1. monoclinic HfO2 (P21/c), Sn on Hf's site next to interstitial O: r²SCAN (remark: the host may rearrange around Sn_Hf–O_i(-4)) metastable (3−/4−) thermodynamic transition level above the valence band edge 3.60 eV